Zr5AlC2 (P-6m2) / HSE06 / calculated energy band gap: 0.00 eV
tetragonal Ba8As5I (I-4) / HSE06 / calculated energy band gap: 1.67 eV
rhombohedral KNdTe2 (R-3m) / HSE06 (remark: 4f levels left out) / calculated energy band gap: 1.86 eV
LaAgTeS (R-3m) / r²SCAN+rVV10 / calculated energy band gap: 1.90 eV
monoclinic C10H20CuN2O6 (P21/c) / HSE06 / calculated energy band gap: 4.27 eV
monoclinic LiTlZnSe2 (C2/m) / HSE12+SOC / calculated energy band gap: 2.24 eV
tetragonal RaGdCuO2(BO3) (P4bm) / HSE06 / calculated energy band gap: 2.80 eV
tetragonal Ag9In2Bi (P4/mmm) / r2SCAN / calculated energy band gap: 0.00 eV